BeBP3O10 [P21] | r2SCAN+rVV10 | V/N 14.1 Å^3/atom